Crystal & Space group & Theory & Volume of the conventional unit cell [Å³] & Number of atoms in the cell \\
\hline
hafnium zirconate & C2/m & GGA-PBEsol & 256.6 & 24 \\